Calculated properties

ordered Ba0.5Sr0.5As (P-62m) | r2SCAN+rVV10 | bulk-to-shear modulus ratio 2.02 | longitudinal sound velocity 3.79 km s⁻¹ | sound velocity v_T (shear mode) 2.07 km s⁻¹ | Debye-averaged speed of sound 2.31 km s⁻¹ | characteristic Debye temperature Θ 214 K | minimum lattice thermal conductivity 0.43 W/(m·K)
Sr2IrInN (P4/mmm) | DFT-r2SCAN (remark: metallic, and in good metals electrons carry most of the heat) | bulk-to-shear modulus ratio 2.96 | longitudinal sound velocity 3.75 km s⁻¹ | sound velocity v_T (shear mode) 1.81 km s⁻¹ | Debye-averaged speed of sound 2.03 km s⁻¹ | characteristic Debye temperature Θ 212 K | minimum lattice thermal conductivity 0.50 W/(m·K)
Ca3Pt2 (R-3) | DFT-r2SCAN (remark: metallic, and in good metals electrons carry most of the heat) | bulk-to-shear modulus ratio 2.19 | longitudinal sound velocity 3.50 km s⁻¹ | sound velocity v_T (shear mode) 1.87 km s⁻¹ | Debye-averaged speed of sound 2.09 km s⁻¹ | characteristic Debye temperature Θ 212 K | minimum lattice thermal conductivity 0.47 W/(m·K)
CaRh2Zn3 (P6/mmm) | DFT-r2SCAN (remark: metallic, and in good metals electrons carry most of the heat) | bulk-to-shear modulus ratio 2.44 | longitudinal sound velocity 4.83 km s⁻¹ | sound velocity v_T (shear mode) 2.49 km s⁻¹ | Debye-averaged speed of sound 2.79 km s⁻¹ | characteristic Debye temperature Θ 324 K | minimum lattice thermal conductivity 0.83 W/(m·K)